| crystal | symmetry | theory | result |
|---|---|---|---|
| GaB5N5P | P3m1, trigonal | r²SCAN+D3(BJ) | volume of the conventional unit cell 111.2 Å³; number of atoms in the cell 12 |
| KLuZnS3 | Cmcm, orthorhombic | DFT (r2SCAN) | volume of the conventional unit cell 572.6 Å³; number of formula units Z 4 |
| AgHg2GaTe4 | I-42m | Hartree-Fock | volume of the conventional unit cell 578.8 Å³; number of atoms in the cell 16 |
| La3Ti2FeO9 | P4/mmm | MACE-MPA-0 (machine-learned potential) | volume of the conventional unit cell 186.0 Å³; number of formula units Z 1 |
| SnBiF | P3m1, trigonal | optB88-vdW | volume of the conventional unit cell (3 atoms) 70.30 Å³ |
| CuMg3O4 | Pm-3m, cubic | DFT (r2SCAN) | volume of the conventional unit cell 74.08 Å³; number of atoms in the cell 8 |
| HfNbAlC | P-3m1 | DFT (r2SCAN) | volume of the conventional unit cell 124.0 Å³; number of atoms in the cell 8; volume per atom 15.50 Å³ |
| V3Cr2C2N3 | R3m, rhombohedral | DFT (PBEsol) | volume of the conventional unit cell (hexagonal axes) 255.8 Å³; number of atoms in the cell 30 |
| rocksalt CsH | Fm-3m, cubic | DFT (r2SCAN) | volume of the conventional unit cell 259.7 Å³; number of formula units Z 4; volume per atom 32.46 Å³ |
| FeCrO2F2 | Pmm2, orthorhombic | r²SCAN+U+rVV10 | volume of the conventional unit cell (Z = 1) 65.22 Å³ |
| CoMnO3 | R-3, rhombohedral | DFT (r2SCAN) | volume of the conventional unit cell (hexagonal axes, Z = 6) 284.4 Å³ |
| Pd6SnGeSi | P-6 | MACE-MPA-0 (machine-learned potential) | volume of the conventional unit cell 143.0 Å³; number of atoms in the cell 9 |
| YZrTe | P4/nmm, tetragonal | DFT (PBEsol) | volume of the conventional unit cell 144.3 Å³; number of formula units Z 2; volume per atom 24.06 Å³ |
| Ba2V2Te2O11 | P21/m, monoclinic | AM05 | volume of the conventional unit cell 557.3 Å³; number of formula units Z 2; volume per atom 16.39 Å³ |
| RbTlO2 | R-3m, rhombohedral | PET-MAD-S 1.6 (machine-learned potential) | volume of the conventional unit cell (hexagonal axes) 202.1 Å³; number of atoms in the cell 12; volume per atom 16.84 Å³ |
| Fr2Rb2Ag4TeSe3 | Cm, monoclinic | PET-MAD-S 1.6+D3(BJ) (machine-learned potential) | volume of the conventional unit cell 773.1 Å³; number of formula units Z 2 |
| PdAg3Au2Sn2 | Pm, monoclinic | PET-OMat-S (machine-learned potential) | volume of the conventional unit cell (8 atoms) 151.4 Å³ |
| CsPd2Bi2 | C2/m, monoclinic | r²SCAN+rVV10 | volume of the conventional unit cell 305.8 Å³; number of atoms in the cell 10 |
| Hg2ZnTe3 | Imm2, orthorhombic | DFT (r2SCAN) | volume of the conventional unit cell 395.7 Å³; number of atoms in the cell 12; volume per atom 32.98 Å³ |
| zincblende ZnS | F-43m, cubic | DFT (PBEsol) | volume of the conventional unit cell (Z = 4) 157.7 Å³; volume per atom 19.71 Å³ |
| Li2HfZn2In | I4/mmm, tetragonal | r²SCAN+SOC | volume of the conventional unit cell 400.7 Å³; number of atoms in the cell 24 |
| Gd3ScO6 | Cmc21, orthorhombic | DFT (r2SCAN) | volume of the conventional unit cell (40 atoms) 562.4 Å³; volume per atom 14.06 Å³ |
| Nb5CuAl4 | P4/mmm | DFT (PBEsol) | volume of the conventional unit cell (10 atoms) 160.0 Å³ |
| In3Al4P4As3 | R3m, rhombohedral | hybrid DFT (HSE06) | volume of the conventional unit cell (hexagonal axes) 995.1 Å³; number of formula units Z 3; volume per atom 23.69 Å³ |